r²SCAN gives orthorhombic FePt3 (Cmmm) a plasma frequency ωp of 6.34 eV, a Fermi-surface rms average of vF of 5.75 ×10⁵ m/s, a resistivity–mean free path product (ρλ) of 8.09 ×10⁻¹⁶ Ω m², a smallest intraband plasma frequency of 5.74 eV, an ωp,max of 7.36 eV and a resistivity scaling figure of merit ρλ for the best axis of 5.68 ×10⁻¹⁶ Ω m².
r²SCAN gives tetragonal Ca5Cu2In (I4/mcm) a plasma frequency ωp of 2.30 eV, a Fermi-surface rms average of vF of 3.24 ×10⁵ m/s, a resistivity–mean free path product (ρλ) of 32.6 ×10⁻¹⁶ Ω m², a smallest intraband plasma frequency of 2.27 eV, an ωp,max of 2.34 eV and a resistivity scaling figure of merit ρλ for the best axis of 32.1 ×10⁻¹⁶ Ω m².
r²SCAN predicts that Ni4AuN (C2/c) has a plasma frequency ωp of 2.79 eV, a Fermi-surface rms average of vF of 2.20 ×10⁵ m/s, a resistivity–mean free path product (ρλ) of 14.7 ×10⁻¹⁶ Ω m², a smallest intraband plasma frequency of 2.40 eV, an ωp,max of 3.06 eV and a resistivity scaling figure of merit ρλ for the best axis of 12.5 ×10⁻¹⁶ Ω m².
r²SCAN gives hexagonal LaPt3Ge2 (P63/mmc) a plasma frequency ωp of 5.15 eV, a Fermi-surface rms average of vF of 6.39 ×10⁵ m/s, a resistivity–mean free path product (ρλ) of 12.8 ×10⁻¹⁶ Ω m², a smallest intraband plasma frequency of 3.06 eV, an ωp,max of 5.92 eV and a resistivity scaling figure of merit ρλ for the best axis of 10.1 ×10⁻¹⁶ Ω m².
r²SCAN gives rhombohedral BaMg2Ag4Al (R-3m) a plasma frequency ωp of 5.04 eV, a Fermi-surface rms average of vF of 6.23 ×10⁵ m/s, a resistivity–mean free path product (ρλ) of 13.9 ×10⁻¹⁶ Ω m², a smallest intraband plasma frequency of 3.69 eV, an ωp,max of 5.59 eV and a resistivity scaling figure of merit ρλ for the best axis of 11.8 ×10⁻¹⁶ Ω m².
r²SCAN predicts that tetragonal La2Pd4CuZn3 (P-4m2) has a plasma frequency ωp of 4.15 eV, a Fermi-surface rms average of vF of 5.24 ×10⁵ m/s, a resistivity–mean free path product (ρλ) of 16.3 ×10⁻¹⁶ Ω m², a smallest intraband plasma frequency of 3.78 eV, an ωp,max of 4.32 eV and a resistivity scaling figure of merit ρλ for the best axis of 15.3 ×10⁻¹⁶ Ω m².
r²SCAN gives orthorhombic V3W (Immm) a plasma frequency ωp of 6.46 eV, a Fermi-surface rms average of vF of 4.16 ×10⁵ m/s, a resistivity–mean free path product (ρλ) of 5.36 ×10⁻¹⁶ Ω m², a smallest intraband plasma frequency of 5.47 eV, an ωp,max of 7.34 eV and a resistivity scaling figure of merit ρλ for the best axis of 4.12 ×10⁻¹⁶ Ω m².
r²SCAN predicts that monoclinic La4Mg3Fe2 (P2/m) has a plasma frequency ωp of 2.21 eV, a Fermi-surface rms average of vF of 2.54 ×10⁵ m/s, a resistivity–mean free path product (ρλ) of 27.3 ×10⁻¹⁶ Ω m², a smallest intraband plasma frequency of 1.92 eV, an ωp,max of 2.42 eV and a resistivity scaling figure of merit ρλ for the best axis of 22.9 ×10⁻¹⁶ Ω m².
r2SCAN+rVV10 predicts that Pd2AuTe4 (C2/m) has a plasma frequency ωp of 4.41 eV, a Fermi-surface rms average of vF of 5.87 ×10⁵ m/s, a resistivity–mean free path product (ρλ) of 16.0 ×10⁻¹⁶ Ω m², a smallest intraband plasma frequency of 4.00 eV, an ωp,max of 5.02 eV and a resistivity scaling figure of merit ρλ for the best axis of 13.0 ×10⁻¹⁶ Ω m².
r²SCAN gives tetragonal BaPd4As3 (P4/mmm) a plasma frequency ωp of 4.20 eV, a Fermi-surface rms average of vF of 5.12 ×10⁵ m/s, a resistivity–mean free path product (ρλ) of 14.7 ×10⁻¹⁶ Ω m², a smallest intraband plasma frequency of 1.83 eV, an ωp,max of 4.98 eV and a resistivity scaling figure of merit ρλ for the best axis of 10.6 ×10⁻¹⁶ Ω m².
r2SCAN+rVV10 gives orthorhombic Y4SbSe2 (Cmcm) a plasma frequency ωp of 2.08 eV, a Fermi-surface rms average of vF of 2.71 ×10⁵ m/s, a resistivity–mean free path product (ρλ) of 34.2 ×10⁻¹⁶ Ω m², a smallest intraband plasma frequency of 1.97 eV, an ωp,max of 2.15 eV and a resistivity scaling figure of merit ρλ for the best axis of 31.9 ×10⁻¹⁶ Ω m².
r²SCAN predicts that Au2Ga2Sn (P63/mmc) has a plasma frequency ωp of 6.54 eV, a Fermi-surface rms average of vF of 10.7 ×10⁵ m/s, a resistivity–mean free path product (ρλ) of 12.7 ×10⁻¹⁶ Ω m², a smallest intraband plasma frequency of 4.79 eV, an ωp,max of 7.26 eV and a resistivity scaling figure of merit ρλ for the best axis of 10.3 ×10⁻¹⁶ Ω m².
r2SCAN+rVV10 predicts that Li2CaUTe4 (P2/m) has a plasma frequency ωp of 1.26 eV, a Fermi-surface rms average of vF of 2.87 ×10⁵ m/s, a resistivity–mean free path product (ρλ) of 104 ×10⁻¹⁶ Ω m², a smallest intraband plasma frequency of 0.08 eV, an ωp,max of 2.03 eV and a resistivity scaling figure of merit ρλ for the best axis of 47.0 ×10⁻¹⁶ Ω m².
r²SCAN predicts that hexagonal Ti4AsPN2 (P-6m2) has a plasma frequency ωp of 2.87 eV, a Fermi-surface rms average of vF of 3.95 ×10⁵ m/s, a resistivity–mean free path product (ρλ) of 26.7 ×10⁻¹⁶ Ω m², a smallest intraband plasma frequency of 2.86 eV, an ωp,max of 2.90 eV and a resistivity scaling figure of merit ρλ for the best axis of 25.8 ×10⁻¹⁶ Ω m².
r²SCAN gives rhombohedral Sc3Ag2Al7 (R-3m) a plasma frequency ωp of 3.52 eV, a Fermi-surface rms average of vF of 4.67 ×10⁵ m/s, a resistivity–mean free path product (ρλ) of 19.8 ×10⁻¹⁶ Ω m², a smallest intraband plasma frequency of 3.32 eV, an ωp,max of 3.62 eV and a resistivity scaling figure of merit ρλ for the best axis of 18.6 ×10⁻¹⁶ Ω m².
r²SCAN predicts that V8Cr2Co (C2/m) has a plasma frequency ωp of 4.22 eV, a Fermi-surface rms average of vF of 3.21 ×10⁵ m/s, a resistivity–mean free path product (ρλ) of 9.77 ×10⁻¹⁶ Ω m², a smallest intraband plasma frequency of 3.85 eV, an ωp,max of 4.59 eV and a resistivity scaling figure of merit ρλ for the best axis of 8.36 ×10⁻¹⁶ Ω m².
r²SCAN predicts that cubic elemental chromium (Cr) (Pm-3n) has a plasma frequency ωp of 3.68 eV, a Fermi-surface rms average of vF of 3.70 ×10⁵ m/s and a resistivity–mean free path product (ρλ) of 14.1 ×10⁻¹⁶ Ω m².
r²SCAN gives orthorhombic Sr2Au3P (Fmmm) a plasma frequency ωp of 3.18 eV, a Fermi-surface rms average of vF of 5.07 ×10⁵ m/s, a resistivity–mean free path product (ρλ) of 30.3 ×10⁻¹⁶ Ω m², a smallest intraband plasma frequency of 1.26 eV, an ωp,max of 3.90 eV and a resistivity scaling figure of merit ρλ for the best axis of 20.4 ×10⁻¹⁶ Ω m².
r²SCAN predicts that tetragonal Pd4Au3Ge (I4/mmm) has a plasma frequency ωp of 5.16 eV, a Fermi-surface rms average of vF of 6.24 ×10⁵ m/s, a resistivity–mean free path product (ρλ) of 12.6 ×10⁻¹⁶ Ω m², a smallest intraband plasma frequency of 4.96 eV, an ωp,max of 5.53 eV and a resistivity scaling figure of merit ρλ for the best axis of 12.1 ×10⁻¹⁶ Ω m².
r²SCAN gives YAgGa3 (I-4m2) a plasma frequency ωp of 4.35 eV, a Fermi-surface rms average of vF of 8.50 ×10⁵ m/s, a resistivity–mean free path product (ρλ) of 23.2 ×10⁻¹⁶ Ω m², a smallest intraband plasma frequency of 3.34 eV, an ωp,max of 4.77 eV and a resistivity scaling figure of merit ρλ for the best axis of 20.4 ×10⁻¹⁶ Ω m².
r²SCAN predicts that Y3Mg4Ag (P4/mmm) has a plasma frequency ωp of 3.10 eV, a Fermi-surface rms average of vF of 3.68 ×10⁵ m/s, a resistivity–mean free path product (ρλ) of 21.4 ×10⁻¹⁶ Ω m², a smallest intraband plasma frequency of 2.87 eV, an ωp,max of 3.21 eV and a resistivity scaling figure of merit ρλ for the best axis of 21.2 ×10⁻¹⁶ Ω m².
r²SCAN gives Sr2Ca3Pt2 (C2/m) a plasma frequency ωp of 2.23 eV, a Fermi-surface rms average of vF of 4.04 ×10⁵ m/s, a resistivity–mean free path product (ρλ) of 42.1 ×10⁻¹⁶ Ω m², a smallest intraband plasma frequency of 1.97 eV, an ωp,max of 2.49 eV and a resistivity scaling figure of merit ρλ for the best axis of 35.0 ×10⁻¹⁶ Ω m².
r²SCAN gives orthorhombic Hf3SnC (Cmcm) a plasma frequency ωp of 3.89 eV, a Fermi-surface rms average of vF of 5.07 ×10⁵ m/s, a resistivity–mean free path product (ρλ) of 17.1 ×10⁻¹⁶ Ω m², a smallest intraband plasma frequency of 2.64 eV, an ωp,max of 5.14 eV and a resistivity scaling figure of merit ρλ for the best axis of 10.1 ×10⁻¹⁶ Ω m².
r²SCAN gives Ba3LaB24 (P4/mmm) a plasma frequency ωp of 2.77 eV, a Fermi-surface rms average of vF of 7.86 ×10⁵ m/s, a resistivity–mean free path product (ρλ) of 51.3 ×10⁻¹⁶ Ω m², a smallest intraband plasma frequency of 1.69 eV, an ωp,max of 3.17 eV and a resistivity scaling figure of merit ρλ for the best axis of 39.8 ×10⁻¹⁶ Ω m².
r²SCAN predicts that LaPd2CuGa2 (Cmmm) has a plasma frequency ωp of 4.91 eV, a Fermi-surface rms average of vF of 5.08 ×10⁵ m/s, a resistivity–mean free path product (ρλ) of 11.4 ×10⁻¹⁶ Ω m², a smallest intraband plasma frequency of 3.78 eV, an ωp,max of 6.13 eV and a resistivity scaling figure of merit ρλ for the best axis of 8.13 ×10⁻¹⁶ Ω m².
r²SCAN predicts that Ni4IrPd3 (I4/mmm) has a plasma frequency ωp of 5.30 eV, a Fermi-surface rms average of vF of 3.90 ×10⁵ m/s, a resistivity–mean free path product (ρλ) of 8.89 ×10⁻¹⁶ Ω m², a smallest intraband plasma frequency of 4.94 eV, an ωp,max of 5.46 eV and a resistivity scaling figure of merit ρλ for the best axis of 7.99 ×10⁻¹⁶ Ω m².
r²SCAN predicts that tetragonal SrLa2Zn (P4mm) has a plasma frequency ωp of 1.81 eV, a Fermi-surface rms average of vF of 2.20 ×10⁵ m/s, a resistivity–mean free path product (ρλ) of 35.6 ×10⁻¹⁶ Ω m², a smallest intraband plasma frequency of 1.80 eV, an ωp,max of 1.84 eV and a resistivity scaling figure of merit ρλ for the best axis of 33.1 ×10⁻¹⁶ Ω m².
r²SCAN gives Sr2Pt4AuSb3 (P-4m2) a plasma frequency ωp of 4.35 eV, a Fermi-surface rms average of vF of 6.58 ×10⁵ m/s, a resistivity–mean free path product (ρλ) of 17.5 ×10⁻¹⁶ Ω m², a smallest intraband plasma frequency of 3.25 eV, an ωp,max of 4.81 eV and a resistivity scaling figure of merit ρλ for the best axis of 14.3 ×10⁻¹⁶ Ω m².
r2SCAN+U gives tetragonal CuPtTaO6 (P42nm) a plasma frequency ωp of 1.66 eV, a Fermi-surface rms average of vF of 2.13 ×10⁵ m/s, a resistivity–mean free path product (ρλ) of 40.3 ×10⁻¹⁶ Ω m², a smallest intraband plasma frequency of 0.30 eV, an ωp,max of 2.02 eV and a resistivity scaling figure of merit ρλ for the best axis of 27.3 ×10⁻¹⁶ Ω m².
r²SCAN predicts that cubic Mg2NiIr (Fm-3m) has a plasma frequency ωp of 6.13 eV, a Fermi-surface rms average of vF of 7.07 ×10⁵ m/s and a resistivity–mean free path product (ρλ) of 9.87 ×10⁻¹⁶ Ω m².
r²SCAN predicts that V3Co2Rh3 (Pmmm) has a plasma frequency ωp of 3.15 eV, a Fermi-surface rms average of vF of 2.74 ×10⁵ m/s, a resistivity–mean free path product (ρλ) of 14.7 ×10⁻¹⁶ Ω m², a smallest intraband plasma frequency of 2.54 eV, an ωp,max of 4.06 eV and a resistivity scaling figure of merit ρλ for the best axis of 9.00 ×10⁻¹⁶ Ω m².
r²SCAN gives tetragonal YCu2Au4 (I4/mmm) a plasma frequency ωp of 5.00 eV, a Fermi-surface rms average of vF of 6.14 ×10⁵ m/s, a resistivity–mean free path product (ρλ) of 13.3 ×10⁻¹⁶ Ω m², a smallest intraband plasma frequency of 4.83 eV, an ωp,max of 5.08 eV and a resistivity scaling figure of merit ρλ for the best axis of 13.0 ×10⁻¹⁶ Ω m².